DFT results

| Crystal | Symmetry | Method | Result |
|---|---|---|---|
| monoclinic Rb₃CuO₂ | No. 14 | r2SCAN+U | unit cell volume 564.7 Å³; number of atoms in the cell 24 |
| monoclinic InGa₂PSb₂ | No. 8 | r2SCAN | cell volume V 330.8 Å³; number of atoms in the cell 12 |